* Ta₂Nb₅Ni₆ (R-3m): r²SCAN ΔE_hull 7 meV per atom, cohesive energy (E_coh) 6.07 eV/atom, density of states at the Fermi energy 1.02 per eV per atom, Sommerfeld constant without mass enhancement 31.2 mJ/(mol K²), crystal density 10.54 g/cm3, formation energy with SOC -0.229 eV/atom